First-principles data

1. monocalcium aluminate (CaAl2O4) (P2₁/m, monoclinic): r²SCAN, harmonic, at constant volume harmonic heat capacity at 298 K by r2SCAN 119.7 J/(mol K); vs lab value: CaAl2O4 (P21/c): heat capacity 120.6 J/(mol K) (298 K)
2. AlZr₂N (P6₃/mmc, hexagonal), element: Al: r²SCAN, harmonic, at constant volume harmonic heat capacity at 298 K by r2SCAN 84.8 J/(mol K)